crystal; space group; functional; nearest neighbours (H–C) [Å]; nearest neighbours (C–O) [Å]; nearest neighbours (N–C) [Å]; nearest neighbours (Ni–O) [Å]
C₁₆H₂₈N₂NiO₈; P1̄, triclinic; r2SCAN+rVV10; 1.09; 1.24; 1.48; 2.00